| Formula | Symmetry | Method | Remark | Result |
|---|---|---|---|---|
| BrFeI5Th | No. 9 | r2SCAN+U | the magnetic order is undecided | maximum local moment m_max 3.66 μ_B; μ_0M_s 0.00 T; lowest energy among non-FM spin configurations, referenced to FM 0.0 meV per magnetic atom |
| Eu2N3Si | No. 64 | r2SCAN+rVV10 | the magnetic order is undecided | maximum local moment m_max 6.45 μ_B; μ_0M_s 1.83 T; absolute DOS spin polarization at EF 100 % |